Calculated properties

formula	space group	system	method	result
orthorhombic Al₂InP₂As	No. 44	-	PET-OMAD-S (machine-learned potential)	lowest zone-centre optic mode frequency (negative when imaginary) 75.60 cm⁻¹; mean coefficient of linear thermal expansion at T = 300 K 4.014 ppm/K; average Grüneisen parameter at 300 K 0.540; C_p at 300 K 131.34 J/(mol K); S(298.15 K) 164.82 J/(mol K)
trigonal Sn₂AuCo₃	No. 164	-	PBEsol+DMFT	electronic specific-heat coefficient γ 32.208 mJ/(mol K²)
WRu2Ir	Cmcm	-	r²SCAN	energy above the hull (EAH) 0.0 meV per atom; cohesion energy 7.16 eV atom⁻¹; density of states at the Fermi level 0.65 per eV per atom; γ_band 6.12 mJ/(mol K²); density 16.96 g/cm³; heat of formation with spin-orbit effects included -0.237 eV atom⁻¹
orthorhombic SnInPd₂	No. 59	-	r²SCAN	energy above the hull (EAH) 46 meV per atom; cohesion energy 3.96 eV atom⁻¹; density of states at the Fermi level 0.46 per eV per atom; γ_band 4.32 mJ/(mol K²); density 9.19 g/cm³; heat of formation with spin-orbit effects included -0.489 eV atom⁻¹
V4W2Al3C3	C2/c	-	r²SCAN	energy above the hull (EAH) 40 meV per atom; cohesion energy 6.11 eV atom⁻¹; density of states at the Fermi level 0.43 per eV per atom; γ_band 12.1 mJ/(mol K²); density 7.75 g/cm³; heat of formation with spin-orbit effects included -0.417 eV atom⁻¹
hexagonal Al₃Ag₂Ca	No. 191	-	r²SCAN	energy above the hull (EAH) 0.0 meV per atom; cohesion energy 3.40 eV atom⁻¹; density of states at the Fermi level 0.25 per eV per atom; γ_band 3.60 mJ/(mol K²); density 4.86 g/cm³
rhombohedral LiRu₂Mn	No. 166	under an applied pressure of 12 GPa	PBEsol+DMFT	electronic specific-heat coefficient γ 17.672 mJ/(mol K²)
monoclinic Co₃Zr₃Si	No. 12	-	r²SCAN	energy above the hull (EAH) 125 meV per atom; cohesion energy 5.54 eV atom⁻¹; density of states at the Fermi level 0.60 per eV per atom; γ_band 9.94 mJ/(mol K²); density 7.13 g/cm³
tetragonal ZnMoTi₂	No. 123	-	r²SCAN	energy above the hull (EAH) 0.0 meV per atom; cohesion energy 4.33 eV atom⁻¹; density of states at the Fermi level 0.92 per eV per atom; γ_band 8.72 mJ/(mol K²); density 6.81 g/cm³
LiMgAuSn	F-43m	-	r²SCAN	energy above the hull (EAH) 72 meV per atom; cohesion energy 2.91 eV atom⁻¹; density of states at the Fermi level 0.13 per eV per atom; γ_band 1.24 mJ/(mol K²); density 7.92 g/cm³; heat of formation with spin-orbit effects included -0.433 eV atom⁻¹
cubic PtSnMo₆	No. 200	-	PET-OMAD-S (machine-learned potential)	mean coefficient of linear thermal expansion at T = 300 K 6.492 ppm/K; average Grüneisen parameter at 300 K 1.949; C_p at 300 K 188.96 J/(mol K); S(298.15 K) 246.48 J/(mol K)
orthorhombic AlCrB₄	No. 71	-	r²SCAN	energy above the hull (EAH) 31 meV per atom; cohesion energy 5.50 eV atom⁻¹; density of states at the Fermi level 0.14 per eV per atom; γ_band 2.04 mJ/(mol K²); density 4.18 g/cm³